r²SCAN run on Ti4Ni7In4 [P-43m] finished: net magnetic moment μ = 0.0 μB/atom
r²SCAN+U run on ferric phosphate [Cc] finished: net magnetic moment μ = 0.0 μB/atom
r²SCAN run on Li3MgCd2P3 [P3m1] finished: net magnetic moment μ = 0.0 μB/atom
r²SCAN run on LiScP2O7 [C2] finished: net magnetic moment μ = 0.0 μB/atom
r²SCAN run on Mg7Ni3O9 [P2/m] finished: net magnetic moment μ = 0.0 μB/atom
r²SCAN+rVV10 run on Ba2Bi2Te [Immm] finished: net magnetic moment μ = 0.0 μB/atom
r²SCAN+D3 run on IrAsI [P-3m1] finished: net magnetic moment μ = 0.0 μB/atom
r²SCAN run on LiCa2Si2 [P4/mbm] finished: net magnetic moment μ = 0.0 μB/atom